Compound  Functional  E_surf [J m-2]
B20 manganese monosilicide(110) surface  DFT (r2SCAN)  1.83